| crystal | space group | theory | remark | result |
|---|---|---|---|---|
| tetragonal BaO | P4/nmm, tetragonal | r²SCAN | - | volume of the unit cell (Z = 2) 82.00 Å³; volume per atom 20.50 Å³ |
| orthorhombic V5Si | Cmmm, orthorhombic | HSE06 | - | volume of the unit cell 154.2 Å³; number of formula units Z 2 |
| CdP2 | I4122 | r2SCAN+rVV10 | - | volume of the unit cell (Z = 4) 264.5 Å³; volume per atom 22.04 Å³ |
| cubic Li2CuP | F-43m, cubic | r²SCAN | - | volume of the unit cell 189.4 Å³; number of formula units Z 4 |
| MnNbO4 | Cmmm | GGA-PBEsol | not the ground state | volume of the unit cell (Z = 2) 133.2 Å³ |
| monoclinic ordered Al0.75In0.25P0.25As0.75 | Pm, monoclinic | MACE-MPA-0 (machine-learned potential) | - | volume of the unit cell (8 atoms) 192.8 Å³; volume per atom 24.10 Å³ |
| open-framework Si (Si24) | Cmcm, orthorhombic | GGA-PBEsol | - | volume of the unit cell (24 atoms) 517.5 Å³ |
| cubic MgLa3N | Pm-3m, cubic | HSE06 | - | volume of the unit cell (Z = 1) 139.1 Å³; volume per atom 27.83 Å³ |
| trigonal ScHf3C2O2 | P3m1, trigonal | mBEEF | - | volume of the unit cell (Z = 1) 97.07 Å³ |
| monoclinic IrPd3Si4 | Pm, monoclinic | PET-OMat-S (machine-learned potential) | - | volume of the unit cell (Z = 1) 119.3 Å³ |
| trigonal LiMgScBr6 | P-31c, trigonal | r2SCAN+rVV10 | - | volume of the unit cell 472.0 Å³; number of atoms in the cell 18; volume per atom 26.22 Å³ |
| orthorhombic Na2SiO3 | Cmc21, orthorhombic | MACE-MPA-0 (a learned potential that was trained on PBE), at its own relaxed structure and not DFT's | - | volume of the unit cell 320.6 Å³; number of atoms in the cell 24; volume per atom 13.36 Å³ |
| tetragonal Nb3Au2 | I4/mmm, tetragonal | GGA-PBEsol | - | volume of the unit cell 173.0 Å³; number of formula units Z 2; volume per atom 17.30 Å³ |
| orthorhombic Fe3CoNi2 | Pmmm, orthorhombic | PET-OMat-S (machine-learned potential) | - | volume of the unit cell (6 atoms) 67.31 Å³ |
| tetragonal TiPd3Zn4 | P4/mmm, tetragonal | SevenNet-0 (machine-learned potential) | - | volume of the unit cell (8 atoms) 118.1 Å³ |
| tetragonal BaMn2As2O | P4/mmm, tetragonal | SevenNet-l3i5 (machine-learned potential) | - | volume of the unit cell 121.0 Å³; number of atoms in the cell 6 |